DFT results

DFT (r2SCAN) run on SrAg2InS4 (I-42m) finished: free-carrier plasma energy without interband screening = 2.52 eV, lowest of the three principal unscreened plasma energies = 0.52 eV, lowest plasmon energy = 1.14 eV, interband absorption edge = 0.57 eV, above-plasmon transparency window width = 0.00 eV, solar-weighted absorptance of an optically thick sample = 76 %
DFT (r2SCAN) run on Sc3InAl2 (P4/mmm) finished: free-carrier plasma energy without interband screening = 3.32 eV, lowest of the three principal unscreened plasma energies = 2.09 eV, lowest plasmon energy = 13.78 eV, solar-weighted absorptance of an optically thick sample = 45 %, luminous transmittance of a 10 nm thick film = 28 %, width of the hyperbolic region = 0.00 eV
DFT (r2SCAN) run on Hf4AlP (I422) finished: free-carrier plasma energy without interband screening = 2.87 eV, lowest of the three principal unscreened plasma energies = 2.54 eV, lowest plasmon energy = 18.61 eV, solar-weighted absorptance of an optically thick sample = 47 %, luminous transmittance of a 10 nm thick film = 25 %, width of the hyperbolic region = 0.00 eV
DFT (r2SCAN) run on Ag2Ga5 (R-3m) finished: free-carrier plasma energy without interband screening = 8.41 eV, lowest of the three principal unscreened plasma energies = 7.15 eV, lowest plasmon energy = 12.34 eV, Q_LSP (−ε′/ε″) at 633 nm = 1.6, solar-weighted absorptance of an optically thick sample = 13 %, luminous transmittance of a 10 nm thick film = 12 %
DFT (r2SCAN) run on Mg4Rh2SnSi (P-6m2) finished: free-carrier plasma energy without interband screening = 5.08 eV, lowest of the three principal unscreened plasma energies = 1.55 eV, lowest plasmon energy = 14.61 eV, Q_LSP (−ε′/ε″) at 633 nm = 0.08, solar-weighted absorptance of an optically thick sample = 44 %
DFT (r2SCAN) run on Y6InS4 (Cmcm) finished: free-carrier plasma energy without interband screening = 2.41 eV, lowest of the three principal unscreened plasma energies = 1.58 eV, lowest plasmon energy = 13.04 eV, Q_LSP (−ε′/ε″) at 633 nm = 0.53, solar-weighted absorptance of an optically thick sample = 45 %, luminous transmittance of a 10 nm thick film = 46 %
DFT (r2SCAN) run on Pu3GeC (P63/mmc) finished: free-carrier plasma energy without interband screening = 1.24 eV, lowest of the three principal unscreened plasma energies = 0.55 eV, lowest plasmon energy = 14.30 eV, solar-weighted absorptance of an optically thick sample = 50 %, luminous transmittance of a 10 nm thick film = 25 %, width of the hyperbolic region = 0.00 eV
DFT (r2SCAN) run on Ti2Ga3 (P4/m) finished: free-carrier plasma energy without interband screening = 3.61 eV, lowest of the three principal unscreened plasma energies = 2.92 eV, lowest plasmon energy = 16.14 eV, solar-weighted absorptance of an optically thick sample = 46 %, luminous transmittance of a 10 nm thick film = 23 %, width of the hyperbolic region = 0.00 eV
DFT (r2SCAN) run on Au5SiSb (P4/mmm) finished: free-carrier plasma energy without interband screening = 5.47 eV, lowest of the three principal unscreened plasma energies = 3.80 eV, lowest plasmon energy = 12.58 eV, Q_LSP (−ε′/ε″) at 633 nm = 0.23, solar-weighted absorptance of an optically thick sample = 33 %, luminous transmittance of a 10 nm thick film = 15 %
DFT (r2SCAN) run on Sc5MgPt4 (P4/mmm) finished: free-carrier plasma energy without interband screening = 5.24 eV, lowest of the three principal unscreened plasma energies = 3.21 eV, lowest plasmon energy = 12.21 eV, Q_LSP (−ε′/ε″) at 633 nm = 0.57, solar-weighted absorptance of an optically thick sample = 38 %, luminous transmittance of a 10 nm thick film = 45 %
DFT (r2SCAN) run on Pd2Cu5Au2 (C2/m) finished: free-carrier plasma energy without interband screening = 6.74 eV, lowest of the three principal unscreened plasma energies = 6.46 eV, Q_LSP (−ε′/ε″) at 633 nm = 0.69, solar-weighted absorptance of an optically thick sample = 29 %, luminous transmittance of a 10 nm thick film = 30 %, width of the hyperbolic region = 0.00 eV
DFT (r2SCAN) run on BaSr2In4 (Immm) finished: free-carrier plasma energy without interband screening = 3.61 eV, lowest of the three principal unscreened plasma energies = 1.77 eV, lowest plasmon energy = 10.25 eV, Q_LSP (−ε′/ε″) at 633 nm = 0.23, solar-weighted absorptance of an optically thick sample = 43 %, luminous transmittance of a 10 nm thick film = 30 %
DFT (r2SCAN) run on Cu6AuAl2 (P-1) finished: free-carrier plasma energy without interband screening = 7.81 eV, lowest of the three principal unscreened plasma energies = 7.51 eV, lowest plasmon energy = 15.98 eV, Q_LSP (−ε′/ε″) at 633 nm = 2.6, solar-weighted absorptance of an optically thick sample = 22 %, luminous transmittance of a 10 nm thick film = 49 %
DFT (r2SCAN) run on TiIr (Cmcm) finished: free-carrier plasma energy without interband screening = 2.17 eV, lowest of the three principal unscreened plasma energies = 0.88 eV, lowest plasmon energy = 13.08 eV, solar-weighted absorptance of an optically thick sample = 43 %, luminous transmittance of a 10 nm thick film = 15 %, width of the hyperbolic region = 0.00 eV
DFT (r2SCAN) run on CaZnAl (Imm2) finished: free-carrier plasma energy without interband screening = 3.98 eV, lowest of the three principal unscreened plasma energies = 3.69 eV, lowest plasmon energy = 12.47 eV, Q_LSP (−ε′/ε″) at 633 nm = 0.30, solar-weighted absorptance of an optically thick sample = 40 %, luminous transmittance of a 10 nm thick film = 22 %
DFT (r2SCAN) run on La8Si5Bi (I-4) finished: free-carrier plasma energy without interband screening = 1.34 eV, lowest of the three principal unscreened plasma energies = 0.95 eV, lowest plasmon energy = 12.97 eV, solar-weighted absorptance of an optically thick sample = 53 %, luminous transmittance of a 10 nm thick film = 30 %, width of the hyperbolic region = 0.00 eV